Simulation summary

AlSb (F-43m) by PBEsol on HSE06 bands with spin–orbit coupling -> electron mobility averaged over all directions at 300 K 362.5 cm²/Vs, mean electron mobility in the plane of strain at 300 K 362.5 cm²/Vs, electron mobility perpendicular to the strained plane at 300 K 362.5 cm²/Vs, hole mobility μ$_h$ at 300 K (averaged over directions) 501.6 cm²/Vs, mean mobility of holes parallel to the strained plane at 300 K 501.6 cm²/Vs, hole mobility perpendicular to the strained plane at 300 K 501.6 cm²/Vs [measured: electron mobility 200 cm²/(V s) (298 K), hole mobility 400 cm²/(V s) (cubic)]